Compound  Symmetry  Case  Method  Lattice contribution to the thermal conductivity along a within one grain of size 100 nm [W/m-K]  Single-grain lattice thermal conductivity κ$_{l}$ (b axis, 100 nm grain) [W/m-K]  c-axis lattice thermal conductivity of a single 100 nm grain [W/m-K]
MnMgTe$_{2}$  P-4m2  at 300 K  r²SCAN+rVV10  4.2  4.2  3.9
vanadium dioxide  P4/ncc  at 300 K  r²SCAN+U  4.3  4.3  6.5
Sr$_{3}$BCNCl$_{2}$  Pnma  at 300 K  r²SCAN  0.76  2.6  1.0
La2MoO6  P21/c  at 300 K  r²SCAN  1.4  1.4  1.1